r2SCAN with spin–orbit coupling predicts that potassium praseodymium palladium oxide (KPrPdO3) in #12 (remark: The undoped crystal's own electrons and holes change the coefficient by 10 μV/K or more up to 10¹⁸ per cm³ at 600 K and up to 10²⁰ at 900 K, and the second set's often at heavier doping and lower temperature too. Those values, of which some even have their sign reversed, hang on the gap, and on giving electrons and holes the same relaxation time. r2SCAN usually makes a gap too narrow. In the DFT code and without spin-orbit coupling, HSE06 gives these bands a gap of 2.33 eV) has an undoped conductivity σ divided by scattering time τ at 600 K of 0.013 ×10¹⁸ per Ω m s and an undoped conductivity σ divided by scattering time τ at 900 K of 0.28 ×10¹⁸ per Ω m s.
r2SCAN with HSE06 band edges predicts that V_O in bismuth niobium oxide (Bi3NbO7) in #2 (Wyckoff 2i, at 0.28 0.04 0.43 in direct coordinates) (remark: further charges may be stable; By its imaginary polar vibration the perfect crystal would distort at 0 K, and these numbers are for the undistorted form) has a ZPL energy for hole capture by the 0 charge state of 2.48 eV, a structural relaxation energy after a defect of charge 0 captures a hole of 0.57 eV, a mean energy of the phonons coupled to hole capture by a centre of charge 0 of 48 meV, a classical hole capture barrier from the configuration coordinate diagram (initial charge 0) of 1.59 eV, a photoluminescence peak energy for radiative recombination of a valence-band hole with the defect in charge state 0 of 1.91 eV and an emission linewidth at 300 K for hole capture by the 0 charge state of 0.46 eV.
DFT (r2SCAN) predicts that lithium phosphide (LiP3) in #1 has a calculated density of 1.99 g/cm³, a decomposition energy (negative if stable) of 52 meV atom⁻¹ and a cohesive energy per atom of 3.26 eV atom⁻¹.
DFT (r2SCAN) gives Sr3As14 in P21/c a G-modulus of 12 GPa and a Young's modulus of 30 GPa.
DFT (r2SCAN) gives Ca3LaAu2 in Pmc21 a theoretical electronic band gap of 0.00 eV.
DFT (r2SCAN) predicts that yttrium manganese indium telluride (YMnInTe3) in #63 has a molecular-field ordering temperature of 215 K, a Weiss temperature θW of -287 K, a bandwidth of spin-wave excitations of 27 meV and a highest magnon speed of 18 km/s.
DFT (r2SCAN) predicts that intermetallic CaNiCu2 in #166 has an average Bader charge of Ca of 1.31 e, an average Bader charge of Ni of -0.46 e and an average Bader charge of Cu of -0.43 e.
DFT (r2SCAN) predicts that Rb2Zr3OF12 in R-3m (at 300 K) has a median mean free path Λ of thermal energy carriers of 12 nm, a median heat-carrier speed of 2.2 km/s and a median τ of heat-carrying phonons of 4.2 ps.
DFT (r2SCAN) predicts that TiSiO4 in P63mc has a formation energy per atom of -3.13 eV atom⁻¹.
DFT (r2SCAN) predicts that intermetallic NiZn2 in #63 has a product of resistivity and electron mean free path along the least favourable axis of 14.6 ×10⁻¹⁶ Ω m².
r2SCAN+U predicts that Ni2FeAsO6 in R3 has a theoretical electronic band gap of 2.13 eV.
DFT (r2SCAN) gives V_Si^{0} in Ca5Si2N6 in #12 (4i, frac. coords. 0.35 0 0.93, μ_Si at the Si-rich limit) a change in total magnetization of 0.0 Bohr magnetons.